First-principles data

crystal & symmetry & method & remark & result \\
\hline
AlBN$_2$ & P$\bar{4}$m2, tetragonal & rSCAN & - & unit cell volume (4 atoms) 32.09 Å³ \\
Sn$_7$Ge$_6$Pb$_2$Si & Pm, monoclinic & HISS & - & unit cell volume 468.4 Å³; number of atoms in the cell 16 \\
CuPS & Pnma, orthorhombic & AM05 & - & unit cell volume 205.7 Å³; number of formula units Z 4; volume per atom 17.15 Å³ \\
sodium bismuth sulfide (NaBiS$_2$) & Fdd2, orthorhombic & PBEsol & - & unit cell volume 733.5 Å³; number of atoms in the cell 32; volume per atom 22.92 Å³ \\
Ag$_2$HgGeSe$_2$S$_2$ & Fmm2, orthorhombic & r2SCAN+rVV10 & - & unit cell volume 780.5 Å³; number of atoms in the cell 32; volume per atom 24.39 Å³ \\
cotunnite-type CaH2 & Pnma & PBE & - & unit cell volume (12 atoms) 142.7 Å³ \\
Pd$_4$AgZn$_5$ & P4/mmm, tetragonal & r²SCAN & - & unit cell volume (Z = 1) 142.7 Å³ \\
ZrAlSe & P4/nmm, tetragonal & LDA & - & unit cell volume 113.5 Å³; number of atoms in the cell 6 \\
Mg2BiN & R-3m & HSE06 & - & unit cell volume (hexagonal axes, 12 atoms) 210.0 Å³ \\
CuNpCl₆ & No. 12 & r2SCAN+U+rVV10 & - & unit cell volume 410.7 Å³; number of atoms in the cell 16 \\
V$_4$AuAlB$_2$ & P$\bar{6}$m2, hexagonal & PBEsol & - & unit cell volume (Z = 1) 99.47 Å³; volume per atom 12.43 Å³ \\
V$_2$IrCo$_2$ & P4/mbm, tetragonal & PBEsol & - & unit cell volume (Z = 2) 118.5 Å³ \\
Pd$_8$Al & I4/mmm, tetragonal & r²SCAN & - & unit cell volume 265.6 Å³; number of formula units Z 2 \\
Mn$_7$CoBi$_4$Sb$_4$ & C2/m, monoclinic & r²SCAN & - & unit cell volume (32 atoms) 715.8 Å³; volume per atom 22.37 Å³ \\
NaHP$_2$O$_6$ & Cc, monoclinic & r²SCAN & - & unit cell volume 524.0 Å³; number of formula units Z 4 \\
CuInSe2 & C2/m & r2SCAN+rVV10 & - & unit cell volume (16 atoms) 376.2 Å³; volume per atom 23.51 Å³ \\
HfO2 & P4/nmm & optB86b-vdW & - & unit cell volume 61.50 Å³; number of formula units Z 2; volume per atom 10.25 Å³ \\
GaAl$_2$PSb$_2$ & Imm2, orthorhombic & PBEsol & - & unit cell volume (Z = 2) 309.6 Å³; volume per atom 25.80 Å³ \\
ZrSSe & P3m1, trigonal & LDA & - & unit cell volume 66.76 Å³; number of formula units Z 1; volume per atom 22.25 Å³ \\
AgAsSe$_2$ & P2$_1$/c, monoclinic & r²SCAN & - & unit cell volume (16 atoms) 398.1 Å³; volume per atom 24.88 Å³ \\
Mg$_2$Rh & Cmcm, orthorhombic & PET-OMAD-S (machine-learned potential) & - & unit cell volume (12 atoms) 194.4 Å³ \\
Sc$_5$Ni$_3$ & P4/mmm, tetragonal & vdW-DF3-opt2 & - & unit cell volume 142.3 Å³; number of atoms in the cell 8 \\
Sr$_4$Rh$_2$Au$_2$CN & I4/mmm, tetragonal & PBEsol & - & unit cell volume (Z = 2) 433.3 Å³ \\
Co$_2$Pt$_2$Ni & Imm2, orthorhombic & PBEsol & - & unit cell volume 124.8 Å³; number of formula units Z 2 \\
Ti$_2$CP & P6$_3$/mmc, hexagonal & PBEsol & - & unit cell volume (Z = 2) 97.88 Å³; volume per atom 12.23 Å³ \\
Si$_8$Ge$_7$C & Pm, monoclinic & PET-MAD-S 1.6 (machine-learned potential) & - & unit cell volume (16 atoms) 318.8 Å³ \\
NbAlC$_2$ & P3m1, trigonal & PET-OMat-S (machine-learned potential) & - & unit cell volume (4 atoms) 50.02 Å³; volume per atom 12.50 Å³ \\
LaMn$_2$AlGaC & P4mm, tetragonal & r²SCAN & doubtful & unit cell volume 97.42 Å³; number of atoms in the cell 6 \\
BaSbO$_3$ & P$\bar{1}$, triclinic & PBEsol & - & unit cell volume (Z = 2) 150.9 Å³; volume per atom 15.09 Å³ \\
LiFeSi2O6 & P32 & r2SCAN+U & - & unit cell volume (Z = 3) 776.4 Å³; volume per atom 25.88 Å³ \\
MgMoO4 & P3121 & r2SCAN+U & - & unit cell volume 356.6 Å³; number of atoms in the cell 18; volume per atom 19.81 Å³ \\
PdCuNiSn & Pmm2, orthorhombic & PET-OMat-S (machine-learned potential) & - & unit cell volume (Z = 2) 117.3 Å³; volume per atom 14.66 Å³ \\